First-principles data

With r²SCAN, we obtain for tetragonal CuNiH (P4/nmm) a magnetic moment of 0.00 μB/formula unit.